We ran DFT-r2SCAN on the (101) facet of ScIn (P4/mmm, #123) and found that its vacuum work function is 4.05 eV.

When the (101) facet of PdCu$_{3}$Be$_{4}$ (I4/mmm, #139) is calculated with DFT-r2SCAN, the vacuum work function is 4.69 eV.

We ran DFT-r2SCAN on the (101) facet of WGe$_{2}$ (I4/mmm, #139) and found that its vacuum work function is 4.93 eV.

We ran DFT (LDA) on P substituting for Se (site 3 of 4) in a sheet of VPtSe4 (3.12% P) (remark: doubtful) and found that its vacuum work function is 4.94 eV.

We ran DFT-r2SCAN on the (011) facet of NbZnAl (Imma, #74) (Nb termination above Al) and found that its vacuum work function is 4.01 eV.

We ran DFT-r2SCAN on the (013) surface of Zr6ON2 (Pnnm) and found that its vacuum work function is 3.40 eV.

We ran DFT-HSE06 on the (11-20) facet of VMo$_{2}$C$_{2}$ (R-3m, #166) (10.3 Å film) and found that its vacuum work function is 4.09 eV.

When the (10-10) facet of Nb$_{2}$C (P-3m1, #164) (8.1 Å film) is calculated with DFT-PBEsol, the vacuum work function is 3.38 eV.

When the (311) facet of C15 CaPd$_{2}$ (Fd-3m, #227) is calculated with DFT-r2SCAN, the vacuum work function is 3.54 eV.

When the (312) facet of FeGe$_{2}$ (I4/mcm, #140) is calculated with DFT-r2SCAN, the vacuum work function is 4.41 eV.

When the (510) surface of Ti3Al7 (C2/m) is calculated with DFT-r2SCAN, the vacuum work function is 4.41 eV.

When the (01-12) facet of Sb$_{8}$Te$_{3}$ (R-3m, #166) (Sb termination above Te and Sb) is calculated with r²SCAN+rVV10, the vacuum work function is 4.37 eV.

We ran r²SCAN+rVV10 on the (21-30) surface of KMo3Te3 (P63/m) (ending in Te over half a plane of Mo2Te4, K, 2 Mo, Te and 2 Mo) and found that its vacuum work function is 3.65 eV.

When the (111) facet of Ba$_{2}$Sr$_{6}$Au (Fm-3m, #225) (14.1 Å film) is calculated with HSE03, the vacuum work function is 2.56 eV.

We ran DFT-r2SCAN on the (132) facet of Fe$_{6}$CoRh$_{5}$ (Immm, #71) and found that its vacuum work function is 4.80 eV.

When the (001) surface of rock-salt ScAs (Fm-3m) (8.1 Å film) is calculated with SOGGA, the vacuum work function is 4.16 eV.